We ran BEEF-vdW on Hf3Al2B4 (R32) and found that its volume of the unit cell (hexagonal axes, Z = 3) is 337.3 Å³ and its volume per atom is 12.49 Å³.

When tetragonal YGa₃Al₂N₆ (P-4m2, #115) is calculated with DFT (PBEsol), the cell volume V is 143.8 Å³ and the number of formula units Z is 1.

When B11 ZrAg (P4/nmm, #129) is calculated with DFT-LDA, the conventional cell volume (Z = 2) is 74.94 Å³.

We ran TM on tetragonal ScIn₄N₅ (I-4m2, #119) and found that its volume of the unit cell (20 atoms) is 308.6 Å³ and its volume per atom is 15.43 Å³.

We ran optB88-vdW on magnesite (magnesium carbonate) (R-3c, #167) and found that its unit cell volume (hexagonal axes, 30 atoms) is 285.0 Å³ and its volume per atom is 9.500 Å³.

We ran r²SCAN+rVV10 on orthorhombic SrSn₂O₃ (Pcca, #54) and found that its cell volume V is 540.2 Å³, its number of formula units Z is 4 and its volume per atom is 22.51 Å³.

We ran r²SCAN+SOC on rhombohedral GaAlNAs (R3m, #160) and found that its unit cell volume (hexagonal axes) is 392.2 Å³, its number of formula units Z is 6 and its volume per atom is 16.34 Å³.

When monoclinic CuNi₂(PO₄)₂ (P2₁/c, #14) is calculated with r²SCAN+U+rVV10, the cell volume is 279.2 Å³ and the number of atoms in the cell is 26.

We ran DFT (r2SCAN) on Li3Ir (Fm-3m) and found that its volume of the conventional unit cell is 208.3 Å³ and its number of formula units Z is 4.

We ran DFT-LDA on Sr2PbSnO6 (Fm-3m) and found that its unit cell volume (40 atoms) is 562.3 Å³.

When monoclinic Pt₂Bi₅ (C2/c, #15) is calculated with r²SCAN+rVV10, the unit cell volume (Z = 4) is 755.2 Å³.

We ran DFT (r2SCAN) on orthorhombic CaMn₂NAs (Cmcm, #63) and found that its volume of the unit cell is 318.5 Å³, its number of atoms in the cell is 20 and its volume per atom is 15.93 Å³.

When monoclinic SiH₄ (monosilane) (C2/c, #15) is calculated with HSE06+D3 (remark: doubtful: two programs disagree under rev-vdW-DF2), the cell volume (Z = 4) is 270.6 Å³.

When orthorhombic Fe₆RuRh (Pmma, #51) is calculated with DFT (r2SCAN), the cell volume (Z = 2) is 197.4 Å³ and the volume per atom is 12.34 Å³.

When tetragonal NdPd₂Sn₂ (I4/mmm, #139) is calculated with mBEEF, the cell volume is 226.8 Å³, the number of atoms in the cell is 10 and the volume per atom is 22.68 Å³.

We ran DFT (r2SCAN) on orthorhombic Ru₃Rh₅ (Pmm2, #25) and found that its volume of the unit cell (Z = 1) is 109.2 Å³.